Formula, Space group, Functional, Remark, Result
InAgMg, F-43m, r2SCAN meta-GGA, -, volume of the unit cell 274.0 Å³; number of atoms in the cell 12
Cs2BiCl6, Fm-3m, r2SCAN+rVV10, -, volume of the unit cell 1118 Å³; number of formula units Z 4
Sr2SmNbO6, P21/c, r2SCAN meta-GGA, -, volume of the unit cell (20 atoms) 290.6 Å³
AlGaIn2S6, Cm, PET-MAD-S 1.6 (machine-learned potential), -, volume of the unit cell 446.2 Å³; number of formula units Z 2
Ga4P3Sb, P-43m, DFT (PBEsol), -, volume of the unit cell 176.4 Å³; number of formula units Z 1
Ga2HgZnBa, Imm2, HSE12s, -, volume of the unit cell 242.0 Å³; number of formula units Z 2
TcTiCa2O6, P2_1/c, HSE06 hybrid DFT, -, volume of the unit cell (20 atoms) 226.2 Å³; volume per atom 11.31 Å³
Tl2HgTe2, P21/c, r2SCAN+rVV10, -, volume of the unit cell (Z = 2) 347.0 Å³
Cd4S3Te, Pm, PET-OMat-S (machine-learned potential), -, volume of the unit cell 227.9 Å³; number of atoms in the cell 8
Pt2DyB, P6_222, DFT (PBE), -, volume of the unit cell (12 atoms) 197.6 Å³
PdCoTi4, Cmmm, PET-OMat-S (machine-learned potential), -, volume of the unit cell (12 atoms) 183.0 Å³; volume per atom 15.25 Å³
VCuAu2Te4, P-42m, DFT (PBEsol), doubtful: two programs disagree under PBEsol, volume of the unit cell (Z = 1) 219.8 Å³
cubic Rb2Te, -, r2SCAN+rVV10, -, volume of the unit cell 608.8 Å³; number of formula units Z 4; volume per atom 50.73 Å³
ZnHg2Te3, I-4m2, r2SCAN meta-GGA, -, volume of the unit cell (12 atoms) 397.1 Å³
NaSr2O6, P4_2/mnm, r2SCAN meta-GGA, -, volume of the unit cell 265.5 Å³; number of atoms in the cell 18
ordered Li2HgSi0.5Ge0.5O4, Pm, MACE-MPA-0 (machine-learned potential), -, volume of the unit cell 195.4 Å³; number of atoms in the cell 16